| Formula | Symmetry | Method | Result |
|---|---|---|---|
| C13H13N3OS | P21 | r2SCAN+rVV10 | field gradient Vzz (O) 13.7 ×10²¹ V/m²; field gradient's asymmetry (O) 0.59; quadrupole coupling size (O) 8.47 MHz; highest NQR line (O) 2.40 MHz; field gradient Vzz (S) 21.1 ×10²¹ V/m²; field gradient's asymmetry (S) 0.63 |
| La2Ni3CuGe4 | P-4m2 | DFT-r2SCAN | field gradient Vzz (La) 4.23 ×10²¹ V/m²; field gradient's asymmetry (La) 0.35; quadrupole coupling size (La) 21.1 MHz; highest NQR line (La) 4.46 MHz; field gradient Vzz (Cu) 0.14 ×10²¹ V/m²; field gradient's asymmetry (Cu) 0.00 |